First-principles data

tetragonal La₅Al₄Br₄ [I4/mcm] by r2SCAN+rVV10 → electrons per atom (filled shells, La 5d) 2.1, band centre from the Fermi level (filled shells, La 5d) -2.38 eV, electrons per atom (filled shells, La 4f) 0.1, band centre from the Fermi level (filled shells, La 4f) -2.09 eV, electrons per atom (filled shells, Al 3p) 2.1, band centre from the Fermi level (filled shells, Al 3p) -2.23 eV
monoclinic UBr₃Cl [C2/m] by r2SCAN+rVV10 → electrons per atom (filled shells, U 6d) 2.2, electrons per atom (filled shells, U 5f) 2.8, band centre from the valence band top (filled shells, U 5f) -0.73 eV, electrons per atom (filled shells, Br 4p) 5.2, band centre from the valence band top (filled shells, Br 4p) -2.39 eV, electrons per atom (filled shells, Cl 3p) 5.3
hexagonal Rb₂PuSi₃O₉ [P6₃/m] by r2SCAN+U → electrons per atom (filled shells, Rb 4p) 6.0, band centre from the valence band top (filled shells, Rb 4p) -9.60 eV, electrons per atom (filled shells, Pu 6d) 1.4, band centre from the valence band top (filled shells, Pu 6d) -3.58 eV, electrons per atom (filled shells, Pu 5f) 4.7, band centre from the valence band top (filled shells, Pu 5f) -1.09 eV
tetragonal LaScSi [P4/nmm] by DFT (r2SCAN) → electrons per atom (filled shells, Si 3p) 3.2, band centre from the Fermi level (filled shells, Si 3p) -2.18 eV
hexagonal ThCoSn [P6̄2m] by DFT (r2SCAN) → electrons per atom (filled shells, Sn 5s) 1.3, band centre from the Fermi level (filled shells, Sn 5s) -7.98 eV, electrons per atom (filled shells, Sn 5p) 2.7, band centre from the Fermi level (filled shells, Sn 5p) -3.10 eV
tetragonal YIrCuSi₂ [I4̄m2] by DFT (r2SCAN) → electrons per atom (filled shells, Si 3p) 3.0, band centre from the Fermi level (filled shells, Si 3p) -4.10 eV
tetragonal Zr₅Si₂Sb [I4/mcm] by DFT (r2SCAN) → electrons per atom (filled shells, Sb 5p) 3.6, band centre from the Fermi level (filled shells, Sb 5p) -3.44 eV
rhombohedral CoRh₂Ga₄ [R3̄m] by DFT (r2SCAN) → electrons per atom (filled shells, Co 3d) 7.9, band centre from the Fermi level (filled shells, Co 3d) -1.79 eV, electrons per atom (filled shells, Rh 4d) 8.4, band centre from the Fermi level (filled shells, Rh 4d) -2.88 eV, electrons per atom (filled shells, Ga 4s) 1.0, band centre from the Fermi level (filled shells, Ga 4s) -7.32 eV
monoclinic TmMoO₄Cl [C2/m] by DFT (r2SCAN) → electrons per atom (filled shells, Tm 5d) 1.2, band centre from the valence band top (filled shells, Tm 5d) -3.31 eV, electrons per atom (filled shells, Mo 4d) 3.4, band centre from the valence band top (filled shells, Mo 4d) -4.72 eV, electrons per atom (filled shells, O 2p) 4.7, band centre from the valence band top (filled shells, O 2p) -3.03 eV
monoclinic Ba₈IrPt₂Ag [P2/m] by DFT (r2SCAN) → electrons per atom (filled shells, Ag 4d) 9.9, band centre from the Fermi level (filled shells, Ag 4d) -5.14 eV
rhombohedral Ce₂YNi₂Si₂ [R3̄m] by DFT (r2SCAN) → electrons per atom (filled shells, Ce 5d) 2.6, band centre from the Fermi level (filled shells, Ce 5d) -2.29 eV, electrons per atom (filled shells, Ce 4f) 1.1, band centre from the Fermi level (filled shells, Ce 4f) -0.72 eV, electrons per atom (filled shells, Y 4d) 2.1, band centre from the Fermi level (filled shells, Y 4d) -2.51 eV
monoclinic Ba₂SiPo₂S₂ [P2₁/m] by r2SCAN+rVV10 → electrons per atom (filled shells, Ba 5p) 6.0, band centre from the valence band top (filled shells, Ba 5p) -13.14 eV, electrons per atom (filled shells, Si 3p) 2.4, electrons per atom (filled shells, Po 6p) 4.8, band centre from the valence band top (filled shells, Po 6p) -1.65 eV, electrons per atom (filled shells, S 3p) 5.0
tetragonal Nb₄CrRu₃ [P4/mmm] by DFT (r2SCAN) → electrons per atom (filled shells, Nb 4d) 4.1, band centre from the Fermi level (filled shells, Nb 4d) -3.17 eV, electrons per atom (filled shells, Cr 3d) 5.2, band centre from the Fermi level (filled shells, Cr 3d) -1.81 eV, electrons per atom (filled shells, Ru 4d) 7.3, band centre from the Fermi level (filled shells, Ru 4d) -3.44 eV
monoclinic Rb₂CeI₄Br₂ [C2/m] by r2SCAN+rVV10 → electrons per atom (filled shells, Rb 4p) 6.0, band centre from the valence band top (filled shells, Rb 4p) -10.01 eV, electrons per atom (filled shells, Ce 5d) 2.1, electrons per atom (filled shells, Ce 4f) 1.0, band centre from the valence band top (filled shells, Ce 4f) -0.77 eV, electrons per atom (filled shells, I 5p) 5.4
CoPaON [P4/mmm] by DFT (r2SCAN) → electrons per atom (filled shells, Co 3d) 7.7, band centre from the Fermi level (filled shells, Co 3d) -2.89 eV, electrons per atom (filled shells, Pa 6d) 2.1, band centre from the Fermi level (filled shells, Pa 6d) -5.08 eV, electrons per atom (filled shells, Pa 5f) 1.6, band centre from the Fermi level (filled shells, Pa 5f) -3.19 eV
SrCo2(AsO4)2 [P-1] by r2SCAN+U → electrons per atom (filled shells, O 2p) 5.1, band centre from the valence band top (filled shells, O 2p) -3.18 eV
orthorhombic CsSb(SO₄)F₂ [Pna2₁] by DFT (r2SCAN) → electrons per atom (filled shells, S 3p) 1.2, band centre from the valence band top (filled shells, S 3p) -5.86 eV, electrons per atom (filled shells, O 2p) 4.9, band centre from the valence band top (filled shells, O 2p) -2.71 eV, electrons per atom (filled shells, F 2p) 5.6, band centre from the valence band top (filled shells, F 2p) -3.38 eV
Ta3VGe2C2 [P3m1] by DFT (r2SCAN) → electrons per atom (filled shells, Ta 5d) 4.0, band centre from the Fermi level (filled shells, Ta 5d) -3.86 eV, electrons per atom (filled shells, V 3d) 3.9, band centre from the Fermi level (filled shells, V 3d) -2.61 eV, electrons per atom (filled shells, Ge 4s) 1.4, band centre from the Fermi level (filled shells, Ge 4s) -9.26 eV
rhombohedral Zr₂Fe₃Co [R3̄m] by DFT (r2SCAN) → electrons per atom (filled shells, Zr 4d) 3.2, band centre from the Fermi level (filled shells, Zr 4d) -2.44 eV, electrons per atom (filled shells, Fe 3d) 6.7, band centre from the Fermi level (filled shells, Fe 3d) -2.79 eV, electrons per atom (filled shells, Co 3d) 7.7, band centre from the Fermi level (filled shells, Co 3d) -2.72 eV
C14H9LaN2O10 [P-1] by r2SCAN+rVV10 → electrons per atom (filled shells, La 4f) 0.2, band centre from the valence band top (filled shells, La 4f) -2.04 eV, electrons per atom (filled shells, C 2p) 2.4, band centre from the valence band top (filled shells, C 2p) -5.07 eV, electrons per atom (filled shells, O 2p) 4.7, band centre from the valence band top (filled shells, O 2p) -2.95 eV
tetragonal BaAuF₄ [I4/mcm] by DFT (r2SCAN) → electrons per atom (filled shells, Ba 5p) 5.9, band centre from the valence band top (filled shells, Ba 5p) -10.81 eV, electrons per atom (filled shells, Au 5d) 9.1, band centre from the valence band top (filled shells, Au 5d) -2.72 eV, electrons per atom (filled shells, F 2p) 5.7, band centre from the valence band top (filled shells, F 2p) -3.96 eV
MgTi2MnIr2Ga2 [P-4m2] by DFT (r2SCAN) → electrons per atom (filled shells, Ga 4s) 1.2, band centre from the Fermi level (filled shells, Ga 4s) -7.97 eV, electrons per atom (filled shells, Ga 4p) 2.9, band centre from the Fermi level (filled shells, Ga 4p) -3.85 eV
orthorhombic La₃Ir₂Ga₉ [Immm] by DFT (r2SCAN) → electrons per atom (filled shells, La 5d) 2.2, band centre from the Fermi level (filled shells, La 5d) -2.76 eV, electrons per atom (filled shells, La 4f) 0.2, band centre from the Fermi level (filled shells, La 4f) -1.78 eV, electrons per atom (filled shells, Ir 5d) 8.0, band centre from the Fermi level (filled shells, Ir 5d) -2.67 eV
triclinic C₁₆H₁₁Cl₂NOS [P1̄] by r2SCAN+rVV10 → electrons per atom (filled shells, C 2p) 2.7, band centre from the valence band top (filled shells, C 2p) -5.14 eV, electrons per atom (filled shells, H 1s) 0.7, band centre from the valence band top (filled shells, H 1s) -6.03 eV, electrons per atom (filled shells, O 2p) 4.7, band centre from the valence band top (filled shells, O 2p) -3.54 eV